* CrBa₃N₃ (P6₃/m): r²SCAN bulk modulus 34 GPa
* MgSrK₂P₂ (P-4m2): PET-MAD-S 1.6 (machine-learned potential) energy of formation -0.79 eV/atom
* AgSbSe2 (C2/c): r²SCAN+rVV10 shear modulus 11.3 GPa, Young's modulus 29.6 GPa, Poisson ratio 0.31, density 6.36 g/cm³, hydrostatic bulk modulus 22.2 GPa, universal anisotropy index 2.3; vs lab value: AgSbSe2 (halite, Fm-3m): density = 6.6 g/cm³
* As2O3 (Pna21): HSE06 computed least direct gap 5.35 eV, computed band gap with spin-orbit coupling 5.30 eV; vs lab value: As2O3 (monoclinic, P21/c): band gap = 4.0 eV